HfZrTiNi2Pd2As4 (Pm) / r2SCAN meta-GGA / plasma frequency: 0.86 eV / rms Fermi velocity: 2.33 ×10⁵ m/s / resistivity times mean free path: 163 ×10⁻¹⁶ Ω m² / lowest plasma frequency: 0.68 eV / highest plasma frequency: 1.04 eV / resistivity times mean free path along best axis: 110 ×10⁻¹⁶ Ω m²
NiZrAs (P63/mmc, #194) / r2SCAN meta-GGA / plasma frequency: 0.83 eV / rms Fermi velocity: 2.10 ×10⁵ m/s / resistivity times mean free path: 176 ×10⁻¹⁶ Ω m² / lowest plasma frequency: 0.77 eV / highest plasma frequency: 0.93 eV / resistivity times mean free path along best axis: 164 ×10⁻¹⁶ Ω m²
Au3CuPd4 (I4/mmm, #139) / r2SCAN meta-GGA / plasma frequency: 5.94 eV / rms Fermi velocity: 6.53 ×10⁵ m/s / resistivity times mean free path: 10.3 ×10⁻¹⁶ Ω m² / lowest plasma frequency: 5.63 eV / highest plasma frequency: 6.09 eV / resistivity times mean free path along best axis: 9.61 ×10⁻¹⁶ Ω m²
VSiP (C2/m) / r2SCAN meta-GGA / plasma frequency: 2.39 eV / rms Fermi velocity: 3.79 ×10⁵ m/s / resistivity times mean free path: 37.2 ×10⁻¹⁶ Ω m² / lowest plasma frequency: 2.20 eV / highest plasma frequency: 2.61 eV / resistivity times mean free path along best axis: 33.4 ×10⁻¹⁶ Ω m²
Ag7Cu3 (Cm, #8) / r2SCAN meta-GGA / plasma frequency: 8.01 eV / rms Fermi velocity: 12.0 ×10⁵ m/s / resistivity times mean free path: 9.57 ×10⁻¹⁶ Ω m² / lowest plasma frequency: 7.90 eV / highest plasma frequency: 8.07 eV / resistivity times mean free path along best axis: 9.03 ×10⁻¹⁶ Ω m²
Y2PdAg (Fm-3m) / r2SCAN meta-GGA / plasma frequency: 5.51 eV / rms Fermi velocity: 5.96 ×10⁵ m/s / resistivity times mean free path: 10.2 ×10⁻¹⁶ Ω m²
Ba5Ge3F (I4/mcm, #140) / r2SCAN meta-GGA / plasma frequency: 1.65 eV / rms Fermi velocity: 2.21 ×10⁵ m/s / resistivity times mean free path: 47.4 ×10⁻¹⁶ Ω m² / lowest plasma frequency: 0.76 eV / highest plasma frequency: 1.95 eV / resistivity times mean free path along best axis: 37.0 ×10⁻¹⁶ Ω m²
MgHf3Mn2 (P4/mmm) / r2SCAN meta-GGA / plasma frequency: 2.14 eV / rms Fermi velocity: 3.55 ×10⁵ m/s / resistivity times mean free path: 42.2 ×10⁻¹⁶ Ω m² / lowest plasma frequency: 1.97 eV / highest plasma frequency: 2.22 eV / resistivity times mean free path along best axis: 40.7 ×10⁻¹⁶ Ω m²
RhBa3 (C2/m, #12) / r²SCAN+rVV10 / plasma frequency: 2.35 eV / rms Fermi velocity: 3.62 ×10⁵ m/s / lowest plasma frequency: 2.20 eV / highest plasma frequency: 2.47 eV
Al3RhY (Pnma, #62) / r2SCAN meta-GGA / plasma frequency: 3.31 eV / rms Fermi velocity: 4.27 ×10⁵ m/s / resistivity times mean free path: 21.8 ×10⁻¹⁶ Ω m² / lowest plasma frequency: 2.32 eV / highest plasma frequency: 4.57 eV / resistivity times mean free path along best axis: 12.3 ×10⁻¹⁶ Ω m²
La2Ag (P4/mmm) / r2SCAN meta-GGA / plasma frequency: 3.34 eV / rms Fermi velocity: 3.30 ×10⁵ m/s / resistivity times mean free path: 15.9 ×10⁻¹⁶ Ω m² / lowest plasma frequency: 2.51 eV / highest plasma frequency: 3.68 eV / resistivity times mean free path along best axis: 12.6 ×10⁻¹⁶ Ω m²
Ga4Au2Zr3 (C2/m, #12) / r2SCAN meta-GGA / plasma frequency: 3.31 eV / rms Fermi velocity: 4.10 ×10⁵ m/s / resistivity times mean free path: 19.5 ×10⁻¹⁶ Ω m² / lowest plasma frequency: 2.89 eV / highest plasma frequency: 4.01 eV / resistivity times mean free path along best axis: 14.6 ×10⁻¹⁶ Ω m²
Ba2Cu3RhF12 (R-3m) / r²SCAN+U / plasma frequency: 0.27 eV / rms Fermi velocity: 0.30 ×10⁵ m/s / resistivity times mean free path: 237 ×10⁻¹⁶ Ω m² / lowest plasma frequency: 0.06 eV / highest plasma frequency: 0.33 eV / resistivity times mean free path along best axis: 162 ×10⁻¹⁶ Ω m²
CrMn3Se6 (R-3, #148) / r2SCAN meta-GGA / plasma frequency: 1.90 eV / rms Fermi velocity: 2.92 ×10⁵ m/s / resistivity times mean free path: 43.4 ×10⁻¹⁶ Ω m² / lowest plasma frequency: 1.74 eV / highest plasma frequency: 2.19 eV / resistivity times mean free path along best axis: 33.3 ×10⁻¹⁶ Ω m²
Sm3Os (Pnma) / r2SCAN meta-GGA / plasma frequency: 1.98 eV / rms Fermi velocity: 2.49 ×10⁵ m/s / resistivity times mean free path: 33.9 ×10⁻¹⁶ Ω m² / lowest plasma frequency: 1.85 eV / highest plasma frequency: 2.13 eV / resistivity times mean free path along best axis: 31.6 ×10⁻¹⁶ Ω m²
Cu5Pt2Pd5 (C2/m, #12) / r2SCAN meta-GGA / plasma frequency: 4.53 eV / rms Fermi velocity: 3.95 ×10⁵ m/s / resistivity times mean free path: 11.2 ×10⁻¹⁶ Ω m² / lowest plasma frequency: 3.73 eV / highest plasma frequency: 4.93 eV / resistivity times mean free path along best axis: 8.80 ×10⁻¹⁶ Ω m²
Au8Mg2Sc (C2/m, #12) / r2SCAN meta-GGA / plasma frequency: 4.99 eV / rms Fermi velocity: 7.81 ×10⁵ m/s / resistivity times mean free path: 16.2 ×10⁻¹⁶ Ω m² / lowest plasma frequency: 4.81 eV / highest plasma frequency: 5.12 eV / resistivity times mean free path along best axis: 15.5 ×10⁻¹⁶ Ω m²
PdSeS (C2/m) / r2SCAN meta-GGA / plasma frequency: 0.72 eV / rms Fermi velocity: 3.01 ×10⁵ m/s / resistivity times mean free path: 318 ×10⁻¹⁶ Ω m² / lowest plasma frequency: 0.51 eV / highest plasma frequency: 0.94 eV / resistivity times mean free path along best axis: 218 ×10⁻¹⁶ Ω m²
ZrFe6Ge6 (P6/mmm) / r2SCAN meta-GGA / plasma frequency: 1.12 eV / rms Fermi velocity: 2.02 ×10⁵ m/s / resistivity times mean free path: 96.2 ×10⁻¹⁶ Ω m² / lowest plasma frequency: 0.98 eV / highest plasma frequency: 1.35 eV / resistivity times mean free path along best axis: 67.8 ×10⁻¹⁶ Ω m²
Sr2Au3ZnAl4 (P-4m2) / r2SCAN meta-GGA / plasma frequency: 5.13 eV / rms Fermi velocity: 6.99 ×10⁵ m/s / resistivity times mean free path: 13.4 ×10⁻¹⁶ Ω m² / lowest plasma frequency: 3.65 eV / highest plasma frequency: 5.73 eV / resistivity times mean free path along best axis: 10.7 ×10⁻¹⁶ Ω m²
CaYAuSn (F-43m) / r2SCAN meta-GGA / plasma frequency: 3.37 eV / rms Fermi velocity: 5.99 ×10⁵ m/s / resistivity times mean free path: 28.5 ×10⁻¹⁶ Ω m²
Ni7Ca2P4 (Pmn21, #31) / r2SCAN meta-GGA / plasma frequency: 1.94 eV / rms Fermi velocity: 1.85 ×10⁵ m/s / resistivity times mean free path: 26.3 ×10⁻¹⁶ Ω m² / lowest plasma frequency: 1.27 eV / highest plasma frequency: 2.68 eV / resistivity times mean free path along best axis: 14.7 ×10⁻¹⁶ Ω m²
In4PtPdSr2 (Amm2, #38) / r2SCAN meta-GGA / plasma frequency: 4.06 eV / rms Fermi velocity: 6.04 ×10⁵ m/s / resistivity times mean free path: 19.6 ×10⁻¹⁶ Ω m² / lowest plasma frequency: 3.51 eV / highest plasma frequency: 4.43 eV / resistivity times mean free path along best axis: 17.0 ×10⁻¹⁶ Ω m²
FeVP (Pnma, #62) / r2SCAN meta-GGA / plasma frequency: 0.72 eV / rms Fermi velocity: 1.06 ×10⁵ m/s / resistivity times mean free path: 109 ×10⁻¹⁶ Ω m² / lowest plasma frequency: 0.66 eV / highest plasma frequency: 0.78 eV / resistivity times mean free path along best axis: 94.9 ×10⁻¹⁶ Ω m²